With r²SCAN+rVV10 with HSE06 band edges, we obtain for Hg on Cd's site in HgCdS2 (Pmn21) (in the growth that favours it most) a defect formation energy E^f for a mid-gap Fermi level of 0.10 eV. Calculations on BaMoO₃ (R3̄m, No. 166) (u: 4.0, double counting: following, bands: r2scan, kelvin: 600) with r²SCAN+DMFT at 600 K with U = 4 eV yield a magnetic-ion contribution to the states at the poorer edge of the DMFT gap (0 if there is no gap or a wide band sets it) of 0.00 %.